rhombohedral HfVBr$_{6}$ (space group R3, #146) by r²SCAN+U with the gap of HSE06, with independent particles => extinction coefficient k of the film at 248 nm 0.76, film n at 248 nm 2.63